Simulation summary

Cu4Hf7S16 (R3m) was studied in r2SCAN, where its effective mass of holes in the a–b plane equals 1.1 m_0 and its hole effective mass along the c axis equals 1.4 m_0.

Within r²SCAN+SOC, Na2CuHgF8 (P-1, triclinic) is found to have a mL(Hg) with the spin axis along [1 0.22 −0.60] of 0.068 μB and a mL(Hg) with the spin axis along [−0.94 1 −0.26] of 0.065 μB.